[DFT-r2SCAN] IrCo (#187): cell volume (Z = 1) = 25.78 Å³
[DFT-r2SCAN] Nb3Sb2 (#166): cell volume (hexagonal axes, Z = 6) = 642.1 Å³
[r²SCAN+rVV10] InCs2BTe5 (#7): cell volume (Z = 2) = 727.0 Å³, volume per atom = 40.39 Å³
[DFT (LDA)] sphalerite ZnTe: cell volume = 213.6 Å³, number of atoms in the cell = 8
[DFT-r2SCAN] TlK2SbI6 (#146): cell volume (hexagonal axes, 30 atoms) = 1416 Å³
[DFT-r2SCAN] Bi2NbHf3P2 (#156): cell volume = 166.6 Å³, number of atoms in the cell = 8
[PET-OMAD-S (machine-learned potential)] HgCd3S4 (#115): cell volume (8 atoms) = 199.0 Å³
[AM05] V2InLuO8 (#119): cell volume = 300.8 Å³, number of atoms in the cell = 24
[CHGNet 0.3.0 (machine-learned potential)] rhombohedral Sb (R-3m): cell volume (hexagonal axes) = 183.9 Å³, number of atoms in the cell = 6
[BEEF-vdW] Sn2Te5 (C2/m): cell volume (Z = 2) = 534.9 Å³
[PET-OMat-S (machine-learned potential)] Mn2EuP2 (#164): cell volume (5 atoms) = 86.50 Å³
[r²SCAN+rVV10] Rb6OSe2 (P-3m1): cell volume = 287.7 Å³, number of atoms in the cell = 9, volume per atom = 31.97 Å³